Computed values

VTiCN in R3m | rev-vdW-DF2 | unit-cell volume (hexagonal axes, Z = 3): 110.9 Å³